{"formula": "alpha-Al2O3", "case": "electrons", "xc": "HSE06 + SOC", "peak relaxation-time-normalized power factor at room temperature [×10¹⁰ W/(m K² s)]": 2.6, "peak relaxation-time-normalized power factor at 600 K [×10¹⁰ W/(m K² s)]": 7.2, "peak relaxation-time-normalized power factor at 900 K [×10¹⁰ W/(m K² s)]": 13}
{"formula": "MgHfN2", "sg": "No. 62", "xc": "HSE12", "calculated bandgap energy [eV]": 3.00}
{"formula": "Li3Sc3ZrSe8", "sg": "No. 166", "xc": "r2SCAN", "CBM effective mass [m_e]": 0.70}
{"formula": "Sc3In2Ga (110)", "sg": "No. 123", "case": "terminated by Sc3In2Ga over Sc3In2Ga", "xc": "r2SCAN", "shift of the outer Sc atoms toward the vacuum, relative to the slab midplane [Å]": 0.06, "shift of the outer In atoms toward the vacuum, relative to the slab midplane [Å]": 0.04, "shift of the outer Ga atoms toward the vacuum, relative to the slab midplane [Å]": -0.11}
{"formula": "Be2CuGaTe4", "sg": "No. 121", "xc": "MS2", "CBM effective mass [m_e]": 0.33}
{"formula": "Pd5CuAg2", "sg": "No. 139", "xc": "r2SCAN", "minimum palladium–silver bond distance d_min [Å]": 2.71, "minimum palladium–copper bond distance d_min [Å]": 2.71, "closest Pd–Pd contact distance [Å]": 2.71}
{"formula": "Rb2NaNpCl6", "sg": "No. 14", "xc": "r2SCAN+U", "Rb-site V_zz [×10²¹ V/m²]": -1.41, "EFG asymmetry parameter η at the Rb site": 0.37, "absolute value of the nuclear quadrupole coupling constant of rubidium [MHz]": 4.57, "highest-frequency Rb NQR line [MHz]": 2.33, "Na-site V_zz [×10²¹ V/m²]": -0.133, "EFG asymmetry parameter η at the Na site": 0.79}
{"formula": "NbOF3", "sg": "No. 19", "xc": "r2SCAN", "remark": "signs depend on the cell's orientation", "linear electro-optic coefficient r63 [pm/V]": 2.57, "linear electro-optic coefficient r52 [pm/V]": 1.45, "linear electro-optic coefficient r41 [pm/V]": 1.15}
{"formula": "pyrite-type PtBi2 (100)", "sg": "No. 205", "xc": "r2SCAN", "electron work function [eV]": 4.27}
{"formula": "Sr2Mg6Ga3", "sg": "P-62m", "xc": "r2SCAN", "formation energy from the elements [eV atom⁻¹]": -0.22}
{"formula": "PbSnTe2", "sg": "No. 160", "xc": "r2SCAN+rVV10", "Te 5s orbital occupancy per atom": 1.8, "VBM-referenced center of mass of the occupied Te 5s partial DOS [eV]": -11.35, "Te 5p orbital occupancy per atom": 4.3, "VBM-referenced center of mass of the occupied Te 5p partial DOS [eV]": -2.76}
{"formula": "Rb2NiI5", "sg": "No. 107", "xc": "r2SCAN+U+rVV10", "Rb 4p orbital occupancy per atom": 6.0, "occupied Rb 4p band center relative to the Fermi level [eV]": -10.53, "Ni 3d orbital occupancy per atom": 8.5, "occupied Ni 3d band center relative to the Fermi level [eV]": -3.79, "I 5p orbital occupancy per atom": 5.4, "occupied I 5p band center relative to the Fermi level [eV]": -1.87}